DFT results

According to HSEsol, Sr2Pd3Ge (R-3m) has a unit cell volume (hexagonal axes, 18 atoms) of 355.6 Å³. According to r2SCAN+SOC, IrAl2 (Immm) has a unit cell volume (6 atoms) of 84.04 Å³ and a volume per atom of 14.01 Å³.